First-principles data

Calculations on SnGe<sub>5</sub> (Cmc2<sub>1</sub>) with vdW-DF-C09 yield a computed band-gap energy of 0.0 eV.
With HSE06, we obtain for VS<sub>3</sub> (Pnnm) a computed band-gap energy of 1.2 eV.
With HSE06+D3(BJ), we obtain for CH<sub>8</sub>N<sub>4</sub>O<sub>4</sub>S (P-1) (pressurized to 1.5 GPa) a computed band-gap energy of 7.0 eV.
Calculations on Ca<sub>2</sub>CuZn (R3m) with rVV10+SOC yield a computed band-gap energy of 0.0 eV.
Calculations on Pb<sub>7</sub>SnTe<sub>8</sub> (Fm-3m) with r2SCAN yield a computed band-gap energy of 0.7 eV.
Calculations on CuAgB<sub>2</sub>Se<sub>4</sub> (I-4) ((001) plane strained biaxially by +1%) with ωB97X yield a computed band-gap energy of 7.0 eV.
Calculations on WRu<sub>3</sub> (P6<sub>3</sub>/mmc) with r2SCAN yield a computed band-gap energy of 0.0 eV.
Experiment gives CuGe2P3 (phase not stated) a band gap of 0.9 eV (298 K). With HSEsol, we obtain for CuGe<sub>2</sub>P<sub>3</sub> (Cm) (remark: doubtful) a computed band-gap energy of 0.5 eV.